* monoclinic Ag$_2$Au$_3$Zn$_7$ [P2/m, No. 10]: DFT (r2SCAN) DOS at the Fermi level 0.22 per eV per atom
* K4NaZn3F12 [Im-3m]: DFT (r2SCAN) DOS at the Fermi level 0.31 per eV per atom
* orthorhombic CaGa [Pnma, No. 62]: DFT (r2SCAN) DOS at the Fermi level 0.59 per eV per atom
* CaY2Cu2Al7 [R-3m]: DFT (r2SCAN) DOS at the Fermi level 0.38 per eV per atom
* Au4Ga2Sn [R-3m]: DFT (r2SCAN) DOS at the Fermi level 0.37 per eV per atom
* orthorhombic RaAgAmTe$_3$ [Cmcm, No. 63]: r2SCAN+rVV10 DOS at the Fermi level 0.51 per eV per atom
* hexagonal Mn$_2$InC [P6$_3$/mmc, No. 194]: DFT (r2SCAN) DOS at the Fermi level 0.27 per eV per atom
* monoclinic V$_4$Ga$_3$Al$_2$ [C2/m, No. 12]: DFT (r2SCAN) DOS at the Fermi level 0.29 per eV per atom